Simulation summary

PET-OMat-S (machine-learned potential) gives InAl3BSb5 (R3m) an elastic constant C44 of 23.07 GPa, a Poisson's ratio (Hill average) of 0.286, a Vickers hardness (empirical estimate) of 3.785 GPa, a longitudinal speed of sound in a polycrystal of 4.236 km/s, a transverse speed of sound in a polycrystal of 2.319 km/s and an elastic Debye temperature of 250.4 K.

DFT-HSE06 gives Al4SeS5 (C2) an energy of formation of -1.1 eV per atom.